DFT results

Within r2SCANh, Ag₂₄TaP₇Se₃₂ (#8) is found to have a formation energy per atom of -0.2 eV per atom.

Within r2SCANh, Ag₁₄BiIn₇Ga₆O₂₈ (#147) is found to have a formation energy per atom of -1.2 eV per atom.

Cs₄RbBiNbO₃ (#14) was studied in r2SCAN+rVV10, where its formation energy per atom equals -1.6 eV per atom.

Within PET-OMAD-S (machine-learned potential), Li2HgSiSe4 (I-42m) is found to have a formation energy per atom of -0.7 eV per atom.